Calculated properties

formula & symmetry & theory & result \\
\hline
Li$_6$SrON$_2$ & P$\bar{3}$m1 & r²SCAN & magnetic moment per formula unit 0.00 μB \\
InSnO3 & P-31m & r²SCAN & magnetic moment 0.00 μB/formula unit \\